DFT results

intermetallic MgFeIr4Ga2 in #123 by DFT-r2SCAN => DOS at the Fermi level (SOC included) 0.17 per eV per atom
lithium yttrium silver sulfide (LiY2AgS4) in #10 by DFT-r2SCAN => distance to the convex hull 20 meV/atom, cohesive energy (E_coh) 4.89 eV atom⁻¹, crystal density 4.15 g cm⁻³
Co4(CN2)N3 in P-4m2 by DFT-r2SCAN => crystal density 5.04 g cm⁻³, decomposition energy ΔEd (compound minus competing phases) 150 meV/atom, cohesive energy (E_coh) 4.90 eV atom⁻¹, D(EF) 0.44 per eV per atom
cesium potassium hydride (CsK3H4) in #139, ε_biax = +2.4% in the (001) plane, all other strains zero by WC => calculated VBM–CBM gap 2.51 eV
calcium scandium rhodium boride (Ca2ScRh5B2) in #127 by DFT-r2SCAN => formation energy from the elements -0.67 eV atom⁻¹
intermetallic Ti5Mn4Ru in #123 by DFT-r2SCAN => wavelength of the dip in reflectivity 480 nm, reflectivity at the dip 47 %
titanium cobalt nitride (Ti6CoN) in #2 by DFT-r2SCAN => Ti 3d orbital occupancy per atom 2.9, mean energy of the filled titanium 3d states measured from the Fermi level -1.53 eV, Co 3d orbital occupancy per atom 7.8, mean energy of the filled cobalt 3d states measured from the Fermi level -2.42 eV, N 2p orbital occupancy per atom 4.2, mean energy of the filled nitrogen 2p states measured from the Fermi level -5.35 eV
spinel Sc2ZnO4, zinc-site lithium by r²SCAN with HSE06 band edges => unpaired electron count at charge +1 0.00, unpaired electron count at charge 0 1, unpaired electron count at charge -1 0.00
Y4O4S3 in #38, calculated at 600 K by DFT-r2SCAN => median mean free path of heat-carrying phonons 9.0 nm, median vg of heat-carrying phonons 3.1 km s⁻¹, median lifetime of heat-carrying phonons 3.0 ps
Gd6FeBi2 in P-62m by r²SCAN+rVV10 => ρλ figure of merit along the worst transport axis 62.8 ×10⁻¹⁶ Ω m², spin polarization of the current 82 %
In3Sn3Bi in P-1 by DFT-r2SCAN => volume 28.1 Å³ per atom
strontium nickel rhodium arsenide (Sr2NiRh4As3) in #115 by DFT-r2SCAN => elastic constant C11 174 GPa, elastic constant C12 94.8 GPa, elastic constant C13 103 GPa, elastic constant C33 183 GPa, elastic constant C44 55.3 GPa, elastic constant C66 47.0 GPa
B-tantala, platinum interstitial by DD-RSH-CAM (remark: further charges may be stable) => (5+/4+) defect level above the top of the valence band 0.86 eV, (5+/4+) defect level below the bottom of the conduction band 4.84 eV, (4+/2+) defect level above the top of the valence band 3.02 eV, (4+/2+) defect level below the bottom of the conduction band 2.69 eV, (2+/0) defect level above the top of the valence band 3.51 eV, (2+/0) defect level below the bottom of the conduction band 2.20 eV
K2GeSe4 in #14 by r²SCAN+rVV10 shifted to the HSE06 gap => direct absorption onset at α = 1 μm⁻¹ 2.79 eV, calculated absorption threshold measured from the band-gap energy 0.07 eV, direct absorption onset at α = 10 μm⁻¹ 2.94 eV, α_direct at λ = 589 nm 0.00 per μm, ideal solar conversion efficiency of a 0.5 micron thick PV cell without phonon-assisted absorption 7.0 %
dysprosium hafnium fluoride (DyHfF7) in #4 by DFT-r2SCAN => electron DOS effective mass 3.2 m_0, conduction band effective density of states Nc at room temperature 1.5e+20 cm⁻³, gap to the next-higher conduction band 0.03 eV
Sr2Si5N8 in #9 by DFT-HSE06 => calculated VBM–CBM gap 4.56 eV; vs experimental value: Sr2Si5N8 (Pmn21): optical gap = 4.4 eV (approximate, reflection spectrum)